## monoclinic FrNaFe$_{2}$Cl$_{8}$ (space group #12)
r2SCAN+U+rVV10 results
hole effective mass m$_{h}$* at 9° from the (100) normal: 2.4 mₑ
hole mass along the b-axis: 5.5 mₑ
effective mass of holes at 9° to the c-axis: 11 mₑ

## monoclinic Mn$_{3}$F$_{8}$ (space group #9)
r2SCAN+U+rVV10 results
m* of holes at 4° from the a-axis: 5.8 mₑ
hole mass along the b-axis: 18 mₑ